{"compound": "Ca4Pu3RuN8", "space_group": "R-3m, #166", "method": "r2SCAN", "worst-axis resistivity scaling figure of merit ρ0 × λ [×10⁻¹⁶ Ω m²]": 454, "current spin polarization [%]": 100}
{"compound": "Ni2Rh5Pt", "space_group": "I4/mmm, #139", "method": "r2SCAN", "worst-axis resistivity scaling figure of merit ρ0 × λ [×10⁻¹⁶ Ω m²]": 5.72, "current spin polarization [%]": -9}
{"compound": "Y2ScGe2", "space_group": "Immm, #71", "method": "r2SCAN", "worst-axis resistivity scaling figure of merit ρ0 × λ [×10⁻¹⁶ Ω m²]": 86.5}
{"compound": "YCu2Ge", "space_group": "Cmcm", "method": "r2SCAN", "worst-axis resistivity scaling figure of merit ρ0 × λ [×10⁻¹⁶ Ω m²]": 21.3}
{"compound": "CaY5As6", "space_group": "C2/m, #12", "method": "r²SCAN+rVV10", "worst-axis resistivity scaling figure of merit ρ0 × λ [×10⁻¹⁶ Ω m²]": 37.6}
{"compound": "Mg2In5", "space_group": "C2/c, #15", "method": "r2SCAN", "worst-axis resistivity scaling figure of merit ρ0 × λ [×10⁻¹⁶ Ω m²]": 12.0}
{"compound": "Y2Ir3Cu", "space_group": "R-3m", "method": "r2SCAN", "worst-axis resistivity scaling figure of merit ρ0 × λ [×10⁻¹⁶ Ω m²]": 12.9}
{"compound": "Y2AgAl3", "space_group": "Fmmm", "method": "r2SCAN", "worst-axis resistivity scaling figure of merit ρ0 × λ [×10⁻¹⁶ Ω m²]": 19.3}
{"compound": "SmMnSi", "space_group": "P4/nmm, #129", "method": "r2SCAN", "worst-axis resistivity scaling figure of merit ρ0 × λ [×10⁻¹⁶ Ω m²]": 162}
{"compound": "Tl3Mn2VSe6", "space_group": "C2/m", "method": "r2SCAN", "worst-axis resistivity scaling figure of merit ρ0 × λ [×10⁻¹⁶ Ω m²]": 52.5, "current spin polarization [%]": 48}
{"compound": "Ag4AuGa3", "space_group": "I4/mmm", "method": "r2SCAN", "worst-axis resistivity scaling figure of merit ρ0 × λ [×10⁻¹⁶ Ω m²]": 13.1}
{"compound": "Zr2PtGe2", "space_group": "P4/mbm, #127", "method": "r2SCAN", "worst-axis resistivity scaling figure of merit ρ0 × λ [×10⁻¹⁶ Ω m²]": 27.5}